Compound & Symmetry & Theory & Remark & Result \\
\hline
chalcopyrite SnMgAs2 & - & r2SCANh & - & conventional cell volume 439.2 Å³; number of formula units Z 4 \\
Tl2O & P-3m1 & DFT-r2SCAN & - & unit-cell volume 71.94 Å³; number of formula units Z 1; volume per atom 23.98 Å³ \\
barium metal-I & - & RPBE & - & unit cell volume 136.8 Å³; number of atoms in the cell 2 \\
CaGd3Cd12 & P-6m2 & DFT-PBEsol & - & cell volume 367.4 Å³; number of formula units Z 1 \\
BeZnGe2O6 & #21 & DFT-r2SCAN & - & unit cell volume (Z = 2) 275.6 Å³; volume per atom 13.78 Å³ \\
CuFeS2 & I-42d & DFT-r2SCAN & - & volume of the unit cell (Z = 4) 288.0 Å³ \\
HgCr2Se4 & Fd-3m & PBE+D3 & D3 may have made this false & unit cell volume 1233 Å³; number of formula units Z 8; volume per atom 22.02 Å³ \\
TiIn2F6 & #12 & OFR2 & - & unit-cell volume 305.4 Å³; number of atoms in the cell 18 \\
Al2Mg & #69 & DFT-PBE & - & unit-cell volume 219.7 Å³; number of atoms in the cell 12 \\
VTaO4 & #109 & DFT-r2SCAN & - & unit-cell volume (24 atoms) 265.2 Å³ \\
Cu2YO4 & #88 & DFT-r2SCAN & - & volume of the unit cell 304.2 Å³; number of atoms in the cell 28 \\
GaIn3S4 & #63 & DFT (LDA) & doubtful: it relaxed to a cell whose proportions differ from the given one's by over 8% & cell volume V 736.5 Å³; number of atoms in the cell 32 \\
cesium platinide & #62 & r2SCAN+rVV10 & - & volume of the unit cell (Z = 4) 452.3 Å³ \\
Sc2Sr3O6 & #139 & DFT-PBEsol & - & cell volume 326.2 Å³; number of formula units Z 2; volume per atom 14.83 Å³ \\
tin ditelluride & #227 & DFT-r2SCAN & - & cell volume 1617 Å³; number of formula units Z 16 \\
CaF2-type nickel disilicide & - & vdW-DF2 & - & unit cell volume (Z = 4) 176.8 Å³ \\
WGeV & I4mm & SevenNet-l3i5 (machine-learned potential) & - & unit cell volume 87.81 Å³; number of formula units Z 2; volume per atom 14.64 Å³ \\
TaMo2NbS8 & #44 & optB88-vdW & - & cell volume V 461.0 Å³; number of atoms in the cell 24; volume per atom 19.21 Å³ \\
NbAu2 & P6/mmm & AM05+SOC & - & volume of the conventional unit cell 49.92 Å³; number of atoms in the cell 3 \\
CuNiCo6Al4 & I4/mmm & DFT-PBEsol & - & cell volume 265.4 Å³; number of formula units Z 2 \\
MnNa2O3 & #12 & DFT-r2SCAN & - & unit cell volume 246.2 Å³; number of atoms in the cell 24 \\
Ni5CoRu4 & #10 & HSEsol & doubtful & unit-cell volume 119.9 Å³; number of atoms in the cell 10; volume per atom 11.99 Å³ \\
Zr3Ni4As4 & Pm & DFT-r2SCAN & - & volume of the conventional unit cell (11 atoms) 177.4 Å³ \\
Nb4W2C5Si & #156 & PET-OMat-S (machine-learned potential) & - & conventional cell volume (Z = 1) 145.0 Å³ \\
Sb4CoNi3O12 & #2 & PBE+U & - & cell volume V (20 atoms) 237.4 Å³ \\
Sr2Ca2PBiO & I4mm & SevenNet-0+D3(BJ) (machine-learned potential) & - & volume of the conventional unit cell (14 atoms) 361.6 Å³ \\
Hf2Mo2C3 & I4/mmm & DFT-r2SCAN & - & unit cell volume 176.1 Å³; number of formula units Z 2 \\
YRuO3 & Pnma & DFT-r2SCAN & - & volume of the conventional unit cell (Z = 4) 228.6 Å³ \\
AlGaSc2O6 & #146 & DFT-PBE & - & unit cell volume (hexagonal axes) 315.5 Å³; number of formula units Z 3 \\
Pt2PdTe3Se3 & #146 & MACE-MPA-0 (machine-learned potential) & - & volume of the conventional unit cell (hexagonal axes, Z = 3) 638.0 Å³ \\
SnSi7 & #215 & DFT (LDA) & - & volume of the conventional unit cell 169.6 Å³; number of formula units Z 1 \\
MgTe & P-3m1 & r2SCAN+rVV10 & - & volume of the conventional unit cell (4 atoms) 132.2 Å³; volume per atom 33.06 Å³ \\